Simulation summary

When BiTeO4 (C2) is calculated with r²SCAN, the energy above hull is 0.0 meV/atom, the cohesive energy is 3.88 eV/atom, the density is 7.92 g/cm³ and the formation energy with spin-orbit coupling is -1.128 eV/atom. We ran r²SCAN+rVV10 on Rb2LiTiSb2 (Ibam) and found that its energy above hull is 0.0 meV/atom, its cohesive energy is 2.97 eV/atom, its density is 4.02 g/cm³ and its formation energy with spin-orbit coupling is -0.673 eV/atom.